First-principles data

Ba7In10 [R-3m] was studied in r²SCAN, where its modulus of rigidity (G) equals 17.7 GPa, its Young's modulus of elasticity equals 44.2 GPa, its Poisson's ratio σ equals 0.25, its density equals 5.81 g/cm3, its bulk modulus B equals 29.4 GPa and its A$_{U}$ equals 0.18.

Cs4P2Zn [R-3m, No. 166] (+0.8% biaxial strain in the (0001) plane) was studied in r²SCAN (remark: without LO-TO splitting), where its highest Γ-point phonon frequency equals 413 cm-1.

Within r2SCAN+rVV10, PuAg$_{2}$Br$_{6}$ [#14] is found to have a ⟨V$_{Bader}$⟩(Ag) of 20.8 Å^3, a ⟨V$_{Bader}$⟩(Pu) of 19.1 Å^3 and a ⟨V$_{Bader}$⟩(Br) of 32.9 Å^3.

ZnAgMg$_{2}$Ba [#107] was studied in r²SCAN, where its product of resistivity and electron mean free path along the least favourable axis equals 16.1 ×10⁻¹⁶ Ω m².